[DFT-r2SCAN] NaTlF4 (space group P3121, no. 152) (remark: signs depend on the cell's orientation): Pockels tensor component r11 (electronic part) = 0.02 pm/V, Pockels tensor component r41 (electronic part) = 0.00 pm/V
[DFT-r2SCAN] Ca2ZnMoN4 (space group Pmn21) (remark: signs depend on the cell's orientation): Pockels tensor component r33 (electronic part) = 0.91 pm/V, Pockels tensor component r23 (electronic part) = -0.63 pm/V, Pockels tensor component r42 (electronic part) = -0.57 pm/V, Pockels tensor component r13 (electronic part) = -0.29 pm/V, Pockels tensor component r51 (electronic part) = -0.32 pm/V
[r2SCAN and r2SCAN+rVV10] MgGeF4 (space group C2, no. 5) (remark: signs depend on the cell's orientation): Pockels tensor component r61 (electronic part) = 0.20 pm/V, Pockels tensor component r41 (electronic part) = -0.14 pm/V, Pockels tensor component r43 (electronic part) = -0.08 pm/V, Pockels tensor component r52 (electronic part) = -0.15 pm/V, Pockels tensor component r22 (electronic part) = 0.73 pm/V, Pockels tensor component r12 (electronic part) = 0.21 pm/V
[DFT-r2SCAN] Bi2WO6 (space group Pca21, no. 29) (remark: signs depend on the cell's orientation): Pockels tensor component r13 (electronic part) = -0.75 pm/V, Pockels tensor component r51 (electronic part) = -0.78 pm/V, Pockels tensor component r33 (electronic part) = -1.08 pm/V, Pockels tensor component r42 (electronic part) = -0.53 pm/V, Pockels tensor component r23 (electronic part) = -0.51 pm/V